{"formula": "K2RuO4 (potassium ruthenate)", "sg": "Pnma", "xc": "r2SCAN meta-GGA", "remark": "has imaginary modes", "most imaginary phonon frequency [cm-1]": -47, "highest phonon frequency [cm-1]": 870, "highest longitudinal phonon frequency at gamma [cm-1]": 870}